First-principles data

At the DFT-PBE level, cubic antiperovskite Ca3SiO shows a magnetic moment per formula unit of 0.00 μB.